First-principles data

DFT-r2SCAN run on orthorhombic N₂Nb₂TiV [Imm2] finished: formation energy = -1.0 eV per atom
r²SCAN+rVV10 run on ZnTeS (S fraction 0.378) [F-43m], random solid solution finished: mixing energy = 47.4 meV/atom, interaction parameter = 0.403 eV per shared site, density = 5.32 g/cm³, volume above Vegard's law = -0.2 %
DFT-r2SCAN run on tetragonal CoFe₂NPt [P4/mmm] finished: shear modulus = 93.3 GPa, Young's modulus = 244 GPa, Poisson ratio = 0.31, density = 11.2 g/cm³, hydrostatic bulk modulus = 214 GPa, universal anisotropy index = 0.35
DFT-r2SCAN run on La3MgAlS7 [P63], (10-10) surface, ending in half a plane of Mg over S finished: outer atoms move out from slab middle (Mg) = -0.38 Å
r²SCAN+rVV10 and HSE06 run on orthorhombic AgCsNpS₃ [Cmcm] finished: strongest infrared line = 192 cm-1, strongest infrared line's intensity = 784 km/mol, total infrared intensity = 1734 km/mol, highest polar longitudinal frequency = 298 cm-1
PET-OMAD-S (machine-learned potential) run on rhombohedral As₄Ga₃In₂Sb [R3m], -1% biaxial strain in the (0001) plane finished: lowest optical phonon at the zone centre (negative if imaginary) = 29.87 cm⁻¹
r²SCAN+rVV10 run on monoclinic Cs₂Np₂Se₆V [C2/m] finished: effective density of valence states at 300 K = 4.9e+20 per cm³, distance to the next valence band of its spin = 0.04 eV, distance to the valence top of the other spin = 1.10 eV
DFT-r2SCAN run on rhombohedral Ga₄Ir₂PdSr [R-3m] finished: permittivity at 633 nm (ε1) = -8.2, permittivity at 633 nm (ε2) = 17
vdW-DF3-opt2 run on tetragonal La₂Pt₅Si₂ [P4/mmm] (remark: doubtful) finished: density of states within about 0.2 eV of the Fermi level = 0.422 states/eV per atom
DFT-r2SCAN run on Pt4Ag6LiAu [I4/mmm] finished: elastic constant C44 = 53.59 GPa, Poisson's ratio (Hill average) = 0.365, longitudinal speed of sound in a polycrystal = 3.714 km/s, transverse speed of sound in a polycrystal = 1.712 km/s, elastic Debye temperature = 227.0 K
DFT-r2SCAN run on monoclinic FePTe [P2₁/c] finished: volume = 17 Å³ per atom
DFT-r2SCAN run on tetragonal Co₂MnTi₃ [P4/mmm] finished: colour CIELAB (L*) = 79, colour CIELAB (a*) = 0.00, colour CIELAB (b*) = -2, colour CIELAB (C*) = 2